| crystal | symmetry | case | functional | result |
|---|---|---|---|---|
| K2NiF4-type Ca2SiO4 | - | - | hybrid DFT (HSE06) | lowest zone-center optical phonon frequency (negative if imaginary) 197.9 cm^-1 |
| RaNa2SiS4 | I-42m, tetragonal | - | r2SCAN+D3(BJ) | lowest zone-center optical phonon frequency (negative if imaginary) 76.31 cm^-1; relative permittivity εr (electronic contribution, averaged over directions) 3.942; polarization-averaged long-wavelength refractive index 1.986; birefringence (ne − no) 0.044 |
| GeBiTe2Se | C2, monoclinic | +1% biaxial strain in the (001) plane, other dimensions held | PET-OMat-S+D3(BJ) (machine-learned potential) | lowest zone-center optical phonon frequency (negative if imaginary) 19.80 cm^-1 |
| Co2ReTi3 | P4/mmm, tetragonal | - | DFT (PBEsol) | lowest zone-center optical phonon frequency (negative if imaginary) 97.46 cm^-1 |
| Al3Ti6C2N | Cm, monoclinic | -1.2% biaxial strain in the (010) plane | MACE-MPA-0 (machine-learned potential) | lowest zone-center optical phonon frequency (negative if imaginary) 159.3 cm^-1 |
| SnPb4STe4 | R-3m, rhombohedral | -1% biaxial strain in the (10-10) plane | DFT (r2SCAN) | lowest zone-center optical phonon frequency (negative if imaginary) -25.09 cm^-1 |
| Cd2AgSc | Fm-3m, cubic | - | SevenNet-l3i5 (machine-learned potential) | lowest zone-center optical phonon frequency (negative if imaginary) 88.33 cm^-1 |
| CoNb2 | I4/mcm, tetragonal | - | DFT (PBEsol) | lowest zone-center optical phonon frequency (negative if imaginary) 140.4 cm^-1 |